Computed values

| Compound | Symmetry | Method | Total magnetic moment per atom [μB per atom] |
|---|---|---|---|
| hafnium vanadium oxide Hf4V2O13 | C2/c, No. 15 | r²SCAN | 0.0 |